Within DFT (r2SCAN), ScZrW₂MoC₅ (Pm, monoclinic) is found to have a resistivity–mean free path product of 19.1 10⁻¹⁶ Ω m², a (ρλ)_min (best transport axis) of 13.3 10⁻¹⁶ Ω m², a resistivity scaling figure of merit ρ_0 × λ (worst axis) of 82.2 10⁻¹⁶ Ω m² and a degree of current spin polarization (negative when minority-spin dominated) of 0.00 %.